First-principles data

With PBEsol, we obtain for Sr2CN2Cl2 (#12) a volume of the unit cell of 287.9 Å³, a number of atoms in the cell of 14 and a volume per atom of 20.56 Å³. With PBEsol, we obtain for Pb3Hf2O7 (#139) a volume of the unit cell (Z = 2) of 353.8 Å³.